DFT results

Crystal, Space group, Method, Result
ScZr2Sn, Cmcm, r²SCAN, unit-cell volume (16 atoms) 357.9 Å³
KGeNbO5, "P2_1/c, #14", r²SCAN, unit-cell volume 442.9 Å³; number of formula units Z 4; volume per atom 13.84 Å³
ceria (cerium dioxide), -, PET-OMat-S+D3(BJ) (machine-learned potential), unit-cell volume (Z = 4) 160.3 Å³
BiSbTe2Br2, "Pm, #6", MACE-MPA-0+D3(BJ) (machine-learned potential), unit-cell volume (Z = 1) 207.7 Å³
ICl, P21/c, r2SCAN+D4, unit-cell volume 558.2 Å³; number of atoms in the cell 16
RhTa7Nb7ReO40, Cm, r2SCANh, unit-cell volume 1972 Å³; number of formula units Z 2
α-AuTi3, -, MACE-MPA-0 (machine-learned potential), unit-cell volume (Z = 1) 67.30 Å³
RuP3, "Im-3, #204", GGA-PBE, unit-cell volume (32 atoms) 523.8 Å³